Calculated properties

compound & space group & functional & remark & bulk over shear modulus & longitudinal sound speed [km/s] & transverse sound speed [km/s] & mean sound speed [km/s] & Debye temperature [K] & minimum lattice thermal conductivity [W/(m K)] \\
\hline
tetragonal Ba$_7$Sb$_3$O$_2$ & I4/mmm & r2SCAN+rVV10 & metallic, and in good metals electrons carry most of the heat & 1.97 & 3.50 & 1.93 & 2.15 & 197 & 0.39 \\
Sr4Si23 & Pm-3n & DFT (r2SCAN) & metallic, and in good metals electrons carry most of the heat & 1.75 & 6.99 & 3.98 & 4.42 & 485 & 1.1 \\